Al3Hf2Ir (space group P6_3/mmc) was studied in PET-OMat-S (machine-learned potential), where its conventional cell volume (12 atoms) equals 201.4 Å³. Within r2SCAN+rVV10, RbKAuAs (space group Pbcm) is found to have a conventional cell volume (16 atoms) of 483.0 Å³ and a volume per atom of 30.19 Å³.